Computed values

According to rigid-ion Morse (force field), MgAl2O4 spinel (Fd-3m) has a conventional cell volume (Z = 8) of 525.9 Å³ and a volume per atom of 9.391 Å³.
According to HSEsol, MnO<sub>3</sub>Tb (Pnma, no. 62) has a unit cell volume of 221.4 Å³, a number of atoms in the cell of 20 and a volume per atom of 11.07 Å³.